crystal & space group & system & functional & result & experiment \\
\hline
dititanium nitride (Ti$_{2}$N) & R$\bar{3}$m & on the lattice of Mo2N & r2SCAN meta-GGA & lowest optical phonon at the zone centre (negative if imaginary) 205.1 cm⁻¹ & - \\
orthorhombic potassium niobium oxide & - & +0.8% biaxial strain in the (010) plane & DFT (PBEsol) & lowest optical phonon at the zone centre (negative if imaginary) -130.1 cm⁻¹; mean electronic relative permittivity 5.534; long-wavelength refractive index (mean over directions) 2.353 & unstrained KNbO3 (Amm2): electronic permittivity = 4.5 (single crystal, at 1060 nm, square of refractive index at 1.06 um), refractive index = 2.3 \\
MnSbO2I & P21/m & on the lattice of CdSbO2I & r2SCAN meta-GGA & lowest optical phonon at the zone centre (negative if imaginary) 34.70 cm⁻¹ & - \\
indium(III) antimonide (InSb) & - & +1% uniaxial strain along [110] & r2SCAN meta-GGA & lowest optical phonon at the zone centre (negative if imaginary) 172.1 cm⁻¹; mean lattice thermal conductivity at 300 K 15.86 W/(m K); mean lattice thermal conductivity at 300 K with a single isotope of each element 15.97 W/(m K) & unstrained InSb (F-43m): thermal conductivity = 0.17 W/(cm K) (273 K) \\
MgCd$_{2}$Se$_{3}$ & Cmc2$_{1}$ & -1% biaxial strain in the (001) plane & DFT (PBEsol) & lowest optical phonon at the zone centre (negative if imaginary) 35.30 cm⁻¹ & - \\
InAl$_{4}$Sb$_{3}$As$_{2}$ & R3m & on the lattice of GaAl4Sb3As2 & SevenNet-0 (machine-learned potential) & lowest optical phonon at the zone centre (negative if imaginary) 32.58 cm⁻¹ & - \\
Ca$_{3}$AlN$_{3}$ & P4/mmm & +2% uniaxial strain along [001], other dimensions held & r2SCAN meta-GGA & lowest optical phonon at the zone centre (negative if imaginary) 119.5 cm⁻¹ & - \\
Ag2Ni3Sn2 & R-3m & - & MACE-MPA-0 (machine-learned potential) & lowest optical phonon at the zone centre (negative if imaginary) 61.11 cm⁻¹ & - \\